Compound, Symmetry, Method, Result, experiment
La8Ge3Sb3, C2, r2SCAN+rVV10, energy above hull 9 meV/atom; cohesive energy 5.04 eV/atom; states at Fermi level 0.89 per eV per atom; unenhanced Sommerfeld coefficient 29.4 mJ/(mol K²); density 6.52 g/cm³; formation energy with spin-orbit coupling -1.155 eV/atom, -
ScTaAl2, Pmmm, r²SCAN, energy above hull 96 meV/atom; cohesive energy 5.13 eV/atom; states at Fermi level 0.51 per eV per atom; unenhanced Sommerfeld coefficient 4.80 mJ/(mol K²); density 6.56 g/cm³; formation energy with spin-orbit coupling -0.337 eV/atom, -
Pd2Si, P4/nmm, r²SCAN, energy above hull 62 meV/atom; cohesive energy 4.91 eV/atom; states at Fermi level 0.13 per eV per atom; unenhanced Sommerfeld coefficient 0.90 mJ/(mol K²); density 9.14 g/cm³, "Pd2Si (P-62m): Sommerfeld coefficient = 1.659 mJ/(mol K²) (low-temperature specific heat), density = 9.59 g/cm³"
Mn2Pt5Sn, Pbam, r²SCAN, energy above hull 9 meV/atom; cohesive energy 5.36 eV/atom; states at Fermi level 0.16 per eV per atom; unenhanced Sommerfeld coefficient 3.12 mJ/(mol K²); density 15.94 g/cm³; formation energy with spin-orbit coupling -0.557 eV/atom, -
Mg14VZn, P-6m2, r²SCAN, energy above hull 56 meV/atom; cohesive energy 1.84 eV/atom; states at Fermi level 0.33 per eV per atom; unenhanced Sommerfeld coefficient 12.3 mJ/(mol K²); density 2.22 g/cm³, -
Y4GaSe2S, P2/m, r²SCAN, energy above hull 22 meV/atom; cohesive energy 5.21 eV/atom; states at Fermi level 0.39 per eV per atom; unenhanced Sommerfeld coefficient 7.28 mJ/(mol K²); density 5.35 g/cm³, -
SrY4Se5, R-3m, r2SCAN+rVV10, energy above hull 7 meV/atom; cohesive energy 5.39 eV/atom; states at Fermi level 0.38 per eV per atom; unenhanced Sommerfeld coefficient 8.9 mJ/(mol K²); density 5.63 g/cm³, -
Rh3InGe2, P6_3/mmc, r²SCAN, energy above hull 52 meV/atom; cohesive energy 4.90 eV/atom; states at Fermi level 0.27 per eV per atom; unenhanced Sommerfeld coefficient 3.78 mJ/(mol K²); density 10.06 g/cm³, -
YHgTl, P-3m1, r²SCAN, energy above hull 14 meV/atom; cohesive energy 2.65 eV/atom; states at Fermi level 0.17 per eV per atom; unenhanced Sommerfeld coefficient 1.23 mJ/(mol K²); density 10.61 g/cm³; formation energy with spin-orbit coupling -0.502 eV/atom, -
TiRhP, P-62m, r²SCAN, energy above hull 55 meV/atom; cohesive energy 5.70 eV/atom; states at Fermi level 0.41 per eV per atom; unenhanced Sommerfeld coefficient 2.88 mJ/(mol K²); density 7.32 g/cm³, -
LaPd4Ga8, I4/mmm, r²SCAN, energy above hull 80 meV/atom; cohesive energy 3.88 eV/atom; states at Fermi level 0.31 per eV per atom; unenhanced Sommerfeld coefficient 9.4 mJ/(mol K²); density 8.57 g/cm³, -
Ca2MgZnBi4, I-4m2, r2SCAN+rVV10, energy above hull 35 meV/atom; cohesive energy 2.82 eV/atom; states at Fermi level 0.19 per eV per atom; unenhanced Sommerfeld coefficient 3.60 mJ/(mol K²); density 7.39 g/cm³; formation energy with spin-orbit coupling -0.539 eV/atom, -